Calculated properties

| Crystal | Space group | Theory | Result |
|---|---|---|---|
| Ni14GaAl | P4/mmm | r2SCAN meta-GGA | cell volume 172.8 Å³; number of formula units Z 1; volume per atom 10.80 Å³ |
| Ta4Mo3 | C2/m, no. 12 | EAM (force field) | unit cell volume 236.7 Å³; number of atoms in the cell 14; volume per atom 16.91 Å³ |